1. Ca4MgTe3Se2 (C2/m, #12): G0W0@r2SCAN (with r2SCAN's spin-orbit coupling added) theoretical min. direct gap (G0W0, incl. SOC) 3.58 eV, theoretical G₀W₀+SOC gap difference E_g(direct) − E_g(fundamental) 0.23 eV
2. BaSe2S (Cmm2, #35): G0W0@r2SCAN (with r2SCAN's spin-orbit coupling added) theoretical min. direct gap (G0W0, incl. SOC) 2.47 eV, theoretical G₀W₀+SOC gap difference E_g(direct) − E_g(fundamental) 0.00 eV
3. Hf3SnO8 (P2): G0W0@r2SCAN (with r2SCAN's spin-orbit coupling added) theoretical min. direct gap (G0W0, incl. SOC) 6.18 eV, theoretical G₀W₀+SOC gap difference E_g(direct) − E_g(fundamental) 0.13 eV
4. Bi2MgSnO6 (P21/c): G0W0@r2SCAN (with r2SCAN's spin-orbit coupling added) theoretical min. direct gap (G0W0, incl. SOC) 3.97 eV, theoretical G₀W₀+SOC gap difference E_g(direct) − E_g(fundamental) 0.15 eV
5. Tl4SeCl2 (I-42d): G0W0@r2SCAN (with r2SCAN's spin-orbit coupling added) theoretical min. direct gap (G0W0, incl. SOC) 2.07 eV, theoretical G₀W₀+SOC gap difference E_g(direct) − E_g(fundamental) 0.18 eV
6. Na2(NH3)2Te (C2/m, #12): G0W0@r2SCAN (with r2SCAN's spin-orbit coupling added) theoretical min. direct gap (G0W0, incl. SOC) 3.80 eV, theoretical G₀W₀+SOC gap difference E_g(direct) − E_g(fundamental) 0.01 eV
7. Ca3GeSe3S (P21): G0W0@r2SCAN (with r2SCAN's spin-orbit coupling added) theoretical min. direct gap (G0W0, incl. SOC) 2.03 eV, theoretical G₀W₀+SOC gap difference E_g(direct) − E_g(fundamental) 0.02 eV
8. AgZn2InTe4 (I-4, #82): G0W0@r2SCAN (with r2SCAN's spin-orbit coupling added) theoretical min. direct gap (G0W0, incl. SOC) 1.22 eV, theoretical G₀W₀+SOC gap difference E_g(direct) − E_g(fundamental) 0.00 eV
9. Nb2SbO6F (Imma, #74): G0W0@r2SCAN (with r2SCAN's spin-orbit coupling added) theoretical min. direct gap (G0W0, incl. SOC) 3.21 eV, theoretical G₀W₀+SOC gap difference E_g(direct) − E_g(fundamental) 0.05 eV
10. Ba5Hf4S13 (I4/mmm, #139): G0W0@r2SCAN (with r2SCAN's spin-orbit coupling added) theoretical min. direct gap (G0W0, incl. SOC) 2.03 eV, theoretical G₀W₀+SOC gap difference E_g(direct) − E_g(fundamental) 0.32 eV
11. B1 SrO: G0W0@r2SCAN (with r2SCAN's spin-orbit coupling added) theoretical min. direct gap (G0W0, incl. SOC) 5.70 eV, theoretical G₀W₀+SOC gap difference E_g(direct) − E_g(fundamental) 0.10 eV
12. Sb2OS2 (P4/nmm, #129): G0W0@r2SCAN (with r2SCAN's spin-orbit coupling added) theoretical min. direct gap (G0W0, incl. SOC) 0.17 eV, theoretical G₀W₀+SOC gap difference E_g(direct) − E_g(fundamental) 0.00 eV
13. ordered Mg0.5Cd0.5O (R-3m, #166): G0W0@r2SCAN (with r2SCAN's spin-orbit coupling added) theoretical min. direct gap (G0W0, incl. SOC) 3.95 eV, theoretical G₀W₀+SOC gap difference E_g(direct) − E_g(fundamental) 0.55 eV